Simulation summary

Crystal & Symmetry & Theory & Result \\
\hline
Cd2SSe & Pmc21 & PET-OMat-S (machine-learned potential) & volume of the unit cell 223.9 Å³; number of formula units Z 2; volume per atom 27.99 Å³ \\
Al3In5As8 & R3m & PET-MAD-S 1.6 (machine-learned potential) & volume of the unit cell (hexagonal axes) 1261 Å³; number of atoms in the cell 48; volume per atom 26.27 Å³ \\
RuTiSi2 & Pmn21 & MACE-MPA-0 (machine-learned potential) & cell volume 110.8 Å³; number of formula units Z 2 \\
Cd2STe & R3m & PBE & unit-cell volume (hexagonal axes) 371.4 Å³; number of formula units Z 3; volume per atom 30.95 Å³ \\
AlFeLa2O6 & Fm-3m & LDA & volume of the unit cell 418.1 Å³; number of atoms in the cell 40 \\
TiCu2Rb2S4 & P42/mcm & AM05 & cell volume V (18 atoms) 409.7 Å³; volume per atom 22.76 Å³ \\
CoLa2O4 & P42/ncm & HSE06 & cell volume 388.6 Å³; number of formula units Z 4 \\
Ta4MoW5 & P4/mmm & r2SCAN+SOC & unit cell volume (10 atoms) 165.7 Å³ \\
Bi4Y2BaTe2 & P4mm & rev-vdW-DF2 & volume of the unit cell 297.4 Å³; number of formula units Z 1 \\
CaZn2SiAs & I4mm & r2SCAN+rVV10 & unit cell volume (Z = 2) 189.3 Å³ \\
Ti2HfC2 & R-3m & r²SCAN & unit cell volume (hexagonal axes) 197.2 Å³; number of formula units Z 3 \\
VRhAs & Pnma & r²SCAN & conventional cell volume (Z = 4) 176.3 Å³; volume per atom 14.69 Å³ \\
BeRu & Pm-3m & PBE & cell volume V (2 atoms) 21.58 Å³ \\
Ga2SbAs & Cm & PBEsol & cell volume 408.2 Å³; number of formula units Z 4; volume per atom 25.51 Å³ \\
Sb4Se3Te3 & C2/m & PET-OMat-S (machine-learned potential) & volume of the conventional unit cell 656.2 Å³; number of atoms in the cell 20; volume per atom 32.81 Å³ \\
AlPS3 & C2/m & PET-OMAD-S+D3(BJ) (machine-learned potential) & unit cell volume (Z = 4) 404.8 Å³; volume per atom 20.24 Å³ \\
KBaI3 & Pnma & r²SCAN & unit cell volume (20 atoms) 996.3 Å³ \\
Ba4TeSeH4 & Cmmm & HSE06 & unit cell volume 512.1 Å³; number of atoms in the cell 20 \\
Ta6WMo5N8 & Pmm2 & r²SCAN & unit cell volume 231.8 Å³; number of formula units Z 1; volume per atom 11.59 Å³ \\
HfZrN2 & P4/mmm & MACE-MPA-0 (machine-learned potential) & conventional cell volume (4 atoms) 47.76 Å³; volume per atom 11.94 Å³ \\
strontium metatantalate & Pbcn & HSE06 & unit-cell volume 486.0 Å³; number of atoms in the cell 36 \\
ZnMgO2 & P-4m2 & PBEsol & unit cell volume 48.27 Å³; number of formula units Z 1 \\
AgAuNi2 & Pmm2 & EAM (force field) & volume of the unit cell 57.59 Å³; number of formula units Z 1 \\
rubidium indium diselenide & I-4m2 & r2SCAN+rVV10 & cell volume V 243.2 Å³; number of formula units Z 2 \\